Calculated properties

Al5 As1 P3 Sb1 (R3m) / GFN1-xTB (tight binding) / cell volume (hexagonal axes, 30 atoms): 663.4 Å³
Cu2 F1 La4 (I4/mmm) / r2SCAN / conventional cell volume: 369.2 Å³ / number of atoms in the cell: 14
La4Y2O9 (C2/m) / PBE / unit cell volume (30 atoms): 474.0 Å³ / volume per atom: 15.80 Å³
InGaS2 (P21/m) / LDA / unit-cell volume: 202.5 Å³ / number of atoms in the cell: 8
Ga2 P1 Sb1 (Pmn2<sub>1</sub>) / vdW-DF-C09 / unit cell volume: 197.2 Å³ / number of formula units Z: 2 / volume per atom: 24.65 Å³
Cu2 Mo1 (I4/mmm) / HSE06 / unit cell volume: 78.04 Å³ / number of atoms in the cell: 6
Hf1 Si4 Ti3 (Pm) / PBE / unit-cell volume: 124.2 Å³ / number of atoms in the cell: 8
Sn3N4 (I-43d) / r2SCAN / conventional cell volume: 417.4 Å³ / number of atoms in the cell: 28
Mn2 O6 Rh1 (P-31m) / r2SCAN / cell volume V (Z = 1): 84.69 Å³ / volume per atom: 9.410 Å³
Nb1 O5 V1 (P2<sub>1</sub>/c) / r²SCAN+U / unit-cell volume: 910.6 Å³ / number of atoms in the cell: 56 / volume per atom: 16.26 Å³
Zr3SnN2 (P63/mmc) / r2SCAN / cell volume (12 atoms): 185.2 Å³
Mg1 O2 Zn1 (Pmc2<sub>1</sub>) / PW91 / volume of the conventional unit cell: 97.46 Å³ / number of atoms in the cell: 8